Q: What does r2SCAN+rVV10 give for C24H10Br2F8N4 in P-1?
A: The unit cell volume (Z = 1) is 536.6 Å³ and the volume per atom is 11.18 Å³.

Q: What does r2SCAN give for SrBiO2I in Cmcm?
A: The unit cell volume (20 atoms) is 466.6 Å³.

Task: estimate the PBEsol result for PtNiAu2 in P2/m.
Answer: unit cell volume (12 atoms) 179.3 Å³ and volume per atom 14.94 Å³

Task: estimate the r2SCAN result for rock-salt sodium chloride.
Answer: unit cell volume 176.4 Å³ and number of formula units Z 4